Computed values

| Formula | Space group | Theory | net magnetic moment μ [μB/atom] |
|---|---|---|---|
| Zr7C4O2N2 | P-3m1 | r2SCAN | 0.00 |
| BaCu2Ge3O9·H2O | Cmcm, No. 63 | r2SCAN | 0.11 |
| GeTe | Cmcm, No. 63 | r2SCAN | 0.00 |
| Cs2RbCuF6 | Fm-3m, No. 225 | LDA | 0.20 |